Simulation summary

monoclinic HgSn₃SbP [P2₁/m]
functional: r2SCAN+rVV10
nearest-neighbour Sn–P distance: 2.63 Å
nearest-neighbour Sn–Sb distance: 3.00 Å
nearest-neighbour Hg–Sn distance: 3.13 Å

MgZr5In3 [P63/mcm]
functional: DFT (r2SCAN)
net spin moment: 0.00 μ_B/atom

ScTe2 [Immm], +1.5% uniaxial strain along [010], other dimensions held
functional: MS-B86bl
calculated band gap: 0.00 eV

Li2Ba2PuO6 [R-3m]
functional: r2SCAN+U
formation energy from the elements: -2.74 eV per atom

Ba2Ga3Ge [Pmm2]
functional: DFT (r2SCAN)
bulk modulus K: 45 GPa

orthorhombic RbK₂PbCl₅ [Immm]
functional: r2SCAN+rVV10
nearest-neighbour Pb–Cl distance: 2.72 Å
nearest-neighbour K–Cl distance: 3.04 Å
nearest-neighbour Rb–Cl distance: 3.77 Å

rhombohedral AgRu [R3̄m]
functional: AM05
DOS near EF (about ±0.2 eV): 1.291 states/eV per atom
mean Fermi speed: 3.730 10⁵ m/s
energy relative to the P4/mmm phase: -109.5 meV atom⁻¹

KPu4Br8 [R-3m]
functional: r2SCAN+rVV10
CBM effective mass: 16.00 m₀